Calculated properties

Compound	Space group	Functional	Highest phonon frequency [cm-1]	Highest longitudinal phonon frequency at gamma [cm-1]	Mean phonon frequency [cm-1]	Debye temperature of the mean phonon frequency [K]	Widest phonon gap [cm-1]	Zero point energy [meV/atom]
BBaLiO$_{3}$	P2$_{1}$/c	r²SCAN	1355	1355	456	874	285	84.7